First-principles data

| formula | space group | method | result |
|---|---|---|---|
| Gd12TaNb3O28 | C2/m | r2SCAN | unit-cell volume 1201 Å³; number of atoms in the cell 88 |
| Zr2PdAu | P4/mmm | GAM | cell volume V 78.46 Å³; number of atoms in the cell 4; volume per atom 19.62 Å³ |
| Sr<sub>2</sub>MgPt<sub>7</sub>P<sub>3</sub> | I-4m2, #119 | r2SCAN | cell volume V (26 atoms) 454.5 Å³ |
| V<sub>6</sub>CdGe | Pm-3, #200 | PET-OMAD-S (machine-learned potential) | unit cell volume (Z = 1) 110.1 Å³ |
| Ti<sub>3</sub>ReNi<sub>2</sub> | P4/mmm, #123 | optB88-vdW | cell volume V 84.67 Å³; number of atoms in the cell 6; volume per atom 14.11 Å³ |
| YTaSe4 | C2/c | LDA | cell volume 559.9 Å³; number of atoms in the cell 24; volume per atom 23.33 Å³ |
| NaFeO<sub>2</sub> | C2/m, #12 | MACE-MPA-0 (machine-learned potential) | volume of the unit cell (Z = 2) 90.21 Å³ |
| Ra<sub>2</sub>VSi<sub>2</sub>O<sub>8</sub> | P4bm, #100 | r²SCAN+U | conventional cell volume 394.9 Å³; number of formula units Z 2 |
| ordered Sc<sub>0.5</sub>Al<sub>0.5</sub>N | P4/mmm, #123 | CHGNet 0.3.0 (machine-learned potential) | conventional cell volume 40.64 Å³; number of atoms in the cell 4 |
| Bi2ZnB2O7 | Pba2 | vdW-DF-cx | volume of the unit cell (Z = 4) 581.3 Å³ |
| Cu<sub>3</sub>Ag<sub>3</sub>Sn<sub>2</sub>Sb<sub>2</sub> | Pm, #6 | PET-OMat-S (machine-learned potential) | unit-cell volume 200.1 Å³; number of formula units Z 1 |
| CsCuI<sub>3</sub> | P6<sub>3</sub>/mmc, #194 | MS2 | volume of the conventional unit cell (Z = 2) 371.2 Å³ |
| Mn2FeCoC4 | C2 | MACE-MPA-0 (machine-learned potential) | volume of the conventional unit cell 147.8 Å³; number of formula units Z 2 |
| Zn<sub>3</sub>GaAlO<sub>6</sub> | R3m, #160 | PBEsol | unit cell volume (hexagonal axes) 357.2 Å³; number of formula units Z 3 |
| AlGaO<sub>3</sub> | R3c, #161 | PET-OMAD-S (machine-learned potential) | volume of the unit cell (hexagonal axes) 273.5 Å³; number of formula units Z 6; volume per atom 9.115 Å³ |
| PbGe<sub>3</sub> | C2/m, #12 | LDA | cell volume 426.6 Å³; number of formula units Z 4 |